crystal  symmetry  method  result
AlB2-type titanium diboride  -  phonons alone in r²SCAN, at 300 K  electron λ_mfp (300 K, r2SCAN, any SOC correction applied) 37.8 nm; resistivity due to phonon scattering at 300 K, calculated with the r2SCAN functional and any correction for spin-orbit interaction 6.69 micro-ohm cm
A15 V₃As  -  phonons alone in r²SCAN, at 300 K  electron λ_mfp (300 K, r2SCAN, any SOC correction applied) 4.0 nm; phonon contribution to the electrical resistivity at 300 K 75.38 micro-ohm cm
Ca₃Mg₂Zn₉  #71  phonons alone in r²SCAN, at 300 K  electron λ_mfp (300 K, r2SCAN, any SOC correction applied) 8.4 nm; phonon contribution to the electrical resistivity at 300 K 21.98 micro-ohm cm